[PBEsol] cubic HfPtCuIn (F-43m, no. 216): density of states within about 0.4 eV of the Fermi level = 0.360 states/eV per atom